monoclinic CoTaO4 (P2/c) was studied in r²SCAN+U shifted to the HSE06 gap, where its photon energy at which the direct absorption coefficient reaches 1 μm⁻¹ equals 3.50 eV, its theoretical absorption edge offset above E_g equals 0.27 eV, its photon energy at which the direct absorption coefficient reaches 10 μm⁻¹ equals 3.81 eV, its optical absorption coefficient for vertical transitions at a wavelength of 589 nm equals 0.00 per μm and its maximum theoretical PV efficiency for a 0.5-micrometer-thick absorber (direct absorption only) equals 1.3 %.